* AlTa4C3 MAX phase: OFR2 cell volume (Z = 2) 203.2 Å³, volume per atom 12.70 Å³
* BaGeSb [P-6m2]: GGA-PBEsol cell volume V (Z = 1) 94.97 Å³
* GaZnTe2I [C2221]: r²SCAN+rVV10 unit cell volume (20 atoms) 630.8 Å³
* Al2CuRh [Fm-3m]: GGA-PBE unit cell volume 215.9 Å³, number of formula units Z 4
* Cd5Zn3K2P2As4 [Fmm2]: HSE06 hybrid DFT unit cell volume 1570 Å³, number of formula units Z 4, volume per atom 24.53 Å³
* UB2C [R-3m]: DFT-LDA volume of the unit cell (hexagonal axes, Z = 9) 377.2 Å³, volume per atom 10.48 Å³
* MnFeF5 [C2/c]: r²SCAN+U volume of the unit cell 368.8 Å³, number of atoms in the cell 28
* Cd3GeO4 [P1]: GGA-PBEsol unit cell volume (Z = 1) 130.0 Å³, volume per atom 16.26 Å³
* Cu2K2CsF7 [I4/mmm]: r²SCAN+U cell volume V (24 atoms) 367.4 Å³, volume per atom 15.31 Å³
* TaBaSbO6 [P312]: SevenNet-0 (machine-learned potential) volume of the conventional unit cell (Z = 1) 146.6 Å³
* TaZrTi2Si4 [Pm]: PET-OMat-S (machine-learned potential) volume of the conventional unit cell (Z = 1) 125.4 Å³
* Cd3PClI2 [Pm]: MS-PBEl cell volume 256.9 Å³, number of formula units Z 1
* Fe3Sc2Si [P63/mmc]: r2SCAN meta-GGA cell volume V (12 atoms) 173.9 Å³
* Ni10PtPdFe4 [P2/m]: GGA-PBEsol unit cell volume 180.1 Å³, number of atoms in the cell 16
* Cs2S [Fm-3m]: PET-OMat-S (machine-learned potential) volume of the unit cell (12 atoms) 557.7 Å³, volume per atom 46.47 Å³
* Ni3Pt2Co4Fe5 [P4mm]: SevenNet-l3i5 (machine-learned potential) (remark: doubtful: it relaxed to a cell whose proportions differ from the given one's by over 8%) unit cell volume 166.5 Å³, number of formula units Z 1
* Au5Si3 [P2/m]: r2SCAN meta-GGA unit cell volume (16 atoms) 312.6 Å³
* ZnMgTe2 [P3m1]: r²SCAN+rVV10 unit cell volume (4 atoms) 123.0 Å³, volume per atom 30.75 Å³
* Al2SrGe2 [P-3m1]: GGA-PBE unit cell volume (Z = 1) 118.6 Å³
* Ni5PtFeMn [Amm2]: MACE-MPA-0 (machine-learned potential) unit cell volume 191.8 Å³, number of atoms in the cell 16
* PbTaSeS [C2/m]: MACE-MPA-0 (machine-learned potential) unit cell volume (Z = 8) 755.8 Å³, volume per atom 23.62 Å³
* MgBaC2N4 [R-3m]: PET-OMat-S (machine-learned potential) volume of the conventional unit cell (hexagonal axes) 382.1 Å³, number of formula units Z 3
* MnCaSrO4 [I4mm]: r²SCAN+U volume of the conventional unit cell 170.4 Å³, number of atoms in the cell 14
* RhBaO2 [Cmcm]: GGA-PBEsol cell volume (16 atoms) 262.8 Å³